Task: estimate the DFT (r2SCAN) result for tetragonal AlFeRu2 [P4/mmm].
Answer: cell volume V (4 atoms) 52.08 Å³

Q: What does DFT (r2SCAN) give for CrCdO6I [P312]?
A: The cell volume V (Z = 1) is 109.4 Å³.

Q: What does PET-OMat-S (machine-learned potential) give for Sc3BTl [Pm-3m]?
A: The cell volume V is 103.3 Å³, the number of formula units Z is 1 and the volume per atom is 20.66 Å³.

Q: What does r2SCAN+D4 give for tetragonal KHI2 [I4/mcm]?
A: The cell volume V is 545.5 Å³ and the number of formula units Z is 4.

Task: estimate the DFT (r2SCAN) result for Ti3FeRu4 [P4/mmm].
Answer: cell volume V (8 atoms) 113.0 Å³

Q: What does PBE+U give for orthorhombic MnTi2LiF10 [Fdd2]?
A: The cell volume V is 1595 Å³ and the number of formula units Z is 8.

Task: estimate the DFT (r2SCAN) result for trigonal Mn2SrSb2 [P-3m1].
Answer: cell volume V (Z = 1) 141.4 Å³ and volume per atom 28.28 Å³

Task: estimate the DFT (r2SCAN) result for triclinic OsSi4As4 [P1].
Answer: cell volume V 169.8 Å³ and number of atoms in the cell 9

Q: What does DFT (PBEsol) give for orthorhombic NaH2N [Pmmn]?
A: The cell volume V is 75.00 Å³, the number of formula units Z is 2 and the volume per atom is 9.376 Å³.

Q: What does DFT (r2SCAN) give for monoclinic Al4CoFe2 [C2/m]?
A: The cell volume V (Z = 2) is 190.8 Å³.

Task: estimate the SG4 result for tetragonal GaInAg2 [P4/mmm].
Answer: cell volume V 72.75 Å³ and number of formula units Z 1

Task: estimate the DFT (r2SCAN) result for Zr4Ge4Sb3As [P4mm].
Answer: cell volume V (12 atoms) 247.8 Å³ and volume per atom 20.65 Å³